We ran r2SCAN on NiInHfSe₃ [#63] and found that its average volume per atom is 22.6 Å^3/atom. When Au₃Ag₄ [#71] is calculated with r2SCAN, the average volume per atom is 17.4 Å^3/atom.